## Ba8Ge7SiO24 (space group P1)
DFT-HSE06 results
net magnetic moment μ: 0.00 μB/atom

## Mg3BN3 (space group P4/mmm), for T = 300 K
DFT-r2SCAN results
median free path ℓ of the phonons that carry heat: 13 nm
median group velocity of heat-carrying phonons: 4.6 km/s
median phonon lifetime (heat-carrying modes): 2.9 ps

## Cu6ZnGa2 (space group C2/m)
DFT-r2SCAN results
unscreened plasma energy of the conduction electrons: 8.66 eV
lowest of the three principal unscreened plasma energies: 8.42 eV
ħω of the lowest plasmon: 14.56 eV
−Re(ε)/Im(ε) at a wavelength of 633 nm: 1.0
percentage of solar radiation absorbed by an opaque slab: 21 %
daylight transmission at 10 nm thickness: 32 %

## FePdPt2 (space group R3m)
DFT-r2SCAN results
Im ε_inter at ħω = 3 eV: 14
Im ε_inter at ħω = 5 eV: 5.7

## Pd3Au2Zn2 (space group C2/m)
DFT-r2SCAN results
Im ε_inter at ħω = 0.5 eV: 46
Im ε_inter at ħω = 0.75 eV: 27
Im ε_inter at ħω = 1 eV: 17
Im ε_inter at ħω = 1.25 eV: 15
Im ε_inter at ħω = 1.5 eV: 14
Im ε_inter at ħω = 2 eV: 14

## Ti2WCu (space group P4/mmm)
DFT-PBEsol results
E_form: -0.08 eV per atom

## C6H4Cl4GaNSTe (space group P-1)
r2SCAN+rVV10 results
4p orbital population per Ga atom (occupied states): 0.9
occupied Ga 4p band center relative to the valence band maximum: -3.38 eV
2p orbital population per C atom (occupied states): 2.7
occupied C 2p band center relative to the valence band maximum: -4.87 eV
5s orbital population per Te atom (occupied states): 1.8
occupied Te 5s band center relative to the valence band maximum: -10.19 eV

## Ca2CuZn2P3 (space group P6_3/mmc)
DFT-r2SCAN results
m_h* (ab plane): 0.23 m₀
hole effective mass along c: 2.5 m₀